Computed values

When trigonal TaFrTeO6 in P312 is calculated with DFT (r2SCAN), the electron effective mass in the ab plane is 0.49 m_0 and the me* along c is 4.7 m_0.
We ran DFT (r2SCAN) on cubic Sc5Gd3O12 in Ia-3d and found that its incompressibility is 145 GPa.
We ran DFT (r2SCAN) on triclinic V2Te3 in P-1 and found that its second-order elastic constant C25 is 1.1 GPa, its second-order elastic constant C26 is 6.5 GPa and its second-order elastic constant C35 is 1.7 GPa.
When trigonal Al3InSb2P2 in P3m1 is calculated with DFT (r2SCAN), the mean atomic volume is 26 Å^3/atom.
When the CdTl/ZrO2 interface is calculated with r²SCAN with HSE06 band edges (remark: a learned potential made the glass; doubtful), the p-type barrier height is 3.948 eV.
When orthorhombic RhLa2Ge3 in Pmm2 is calculated with DFT (r2SCAN), the mean atoms-in-molecules (AIM) basin volume for La is 22.5 Å^3, the mean atoms-in-molecules (AIM) basin volume for Rh is 23.7 Å^3 and the mean atoms-in-molecules (AIM) basin volume for Ge is 23.2 Å^3.
We ran r²SCAN+U on cubic MnSO4 in F-43m and found that its energy above hull (E_hull) is 104 meV per atom and its crystallographic density Dx is 1.93 g cm⁻³. When MnSO4 (α, Cmcm) is measured, the density is 3.47 g/cm³ (X-ray density, from lattice constants).
When chalcopyrite MgSiP2 is calculated with r²SCANh, the total magnetic moment per atom is 0.0 μB per atom.
We ran DFT (r2SCAN) on a (103) slab of triclinic V7O13 in P-1 (terminated by a half-occupied layer of O, with a half-occupied layer of O and O beneath) and found that its directionally averaged tensile surface stress is 1.2 N/m.
We ran SOGGA on Nb2WCN2 in Amm2 and found that its ΔEf is -0.8 eV per atom.
We ran hybrid DFT (HSE06) on a native Bi interstitial in orthorhombic InBiS3 in Pnma (remark: From another starting structure this defect rearranged the whole cell, so a lower form exists, its energies are upper limits, and its levels may be wrong) and found that its (+3/+1) transition level above the valence band is 1.61 eV and its (+3/+1) transition level below the conduction band is 0.57 eV.
We ran DFT (r2SCAN) on Y3Pt3In2Sn in Amm2 and found that its mean atomic volume is 22 Å^3/atom.